First-principles data

According to r²SCAN, scheelite-type rubidium pertechnetate has a magnetic moment of 0.00 μB/atom.
According to r2SCANh, Sr24ZrGe7O40 (Imm2, orthorhombic) has a magnetic moment of 0.00 μB/atom.
According to r2SCAN+rVV10, Fe2Te3Se (Pm, monoclinic) has a magnetic moment of 0.00 μB/atom.
According to vdW-DF-cx, SbTeSe4 (P2/m, monoclinic) has a magnetic moment of 0.00 μB/atom.
According to HSE06+D3, h-gallium(II) telluride has a magnetic moment of 0.00 μB/atom.
At the r²SCAN level, TaCo2Rh (P4/mmm) shows a magnetic moment of 0.45 μB/atom.
At the r²SCAN level, NaLiLa4Co2O12 (P21/c, monoclinic) shows a magnetic moment of 0.20 μB/atom.
According to r2SCAN+rVV10, Ca2HfN2 (R-3m, rhombohedral) has a magnetic moment of 0.00 μB/atom.
At the r²SCAN level, Ta2FeCo (Amm2, orthorhombic) shows a magnetic moment of 0.03 μB/atom.
At the r2SCAN+rVV10 level, Cs2Li2PuS4 (C2/m) shows a magnetic moment of 0.44 μB/atom.
According to r²SCAN, Sr3Nb4O12 (Im-3m, cubic) has a magnetic moment of 0.00 μB/atom.
According to r2SCAN+rVV10, orthorhombic indium vanadate has a magnetic moment of 0.00 μB/atom.
According to r²SCAN, Ba2NpNbO6 (C2/m, monoclinic) has a magnetic moment of 0.40 μB/atom.
According to r²SCAN, Sc2MgC (P63/mmc) has a magnetic moment of 0.00 μB/atom.
At the r²SCAN level, Rb2Li2BaF7 (I4/mmm, tetragonal) shows a magnetic moment of 0.08 μB/atom.
At the HSE06 level, AlSi4C4N (Cmc21, orthorhombic) shows a magnetic moment of 0.00 μB/atom.
At the r2SCAN+U+rVV10 level, NpVI6 (P-31m) shows a magnetic moment of 0.00 μB/atom.
According to r²SCAN, Hf3VGa2N2 (P3m1, trigonal) has a magnetic moment of 0.00 μB/atom.
At the PBEsol level, Zr7RhInAl (P4/mmm, tetragonal) shows a magnetic moment of 0.00 μB/atom.
According to r2SCAN+rVV10, AgAt (F-43m) has a magnetic moment of 0.00 μB/atom.
According to r²SCAN, U3Pt3Sn4 (I-43d, cubic) has a magnetic moment of 0.00 μB/atom.
According to r²SCAN, Ba2CaCuGa2F14 (C2/c, monoclinic) has a magnetic moment of 0.05 μB/atom.
At the PBEsol level, PtNi4 (I4/mmm, tetragonal) (AFM, alternating (100) planes) (remark: doubtful: a label or description may not fit the structure that was computed) shows a magnetic moment of 0.00 μB/atom.
According to r2SCANh, C (Ia-3) has a magnetic moment of 0.00 μB/atom.
At the r²SCAN level, Zr2CdN (P63/mmc, hexagonal) shows a magnetic moment of 0.00 μB/atom.
According to LDA (VWN), Au3Ni4 (C2/m, monoclinic) (FM state) has a magnetic moment of 0.23 μB/atom.
According to r²SCAN, BaSc3Te6 (C2/m, monoclinic) has a magnetic moment of 0.00 μB/atom.
According to HSE06, PtZnP6 (Pn-3, cubic) has a magnetic moment of 0.00 μB/atom.
According to r2SCAN+rVV10, CsHgGa2Br8 (R-3, rhombohedral) has a magnetic moment of 0.00 μB/atom.
At the r²SCAN level, RuRh7 (Fm-3m, cubic) shows a magnetic moment of 0.00 μB/atom.
According to r2SCANh, Cs2FeO4 (cesium ferrate(VI)) (Pnma, orthorhombic) (remark: the magnetic order is undecided) has a magnetic moment of 0.00 μB/atom.
According to HSE06, TlPSe2S (Immm, orthorhombic) has a magnetic moment of 0.00 μB/atom.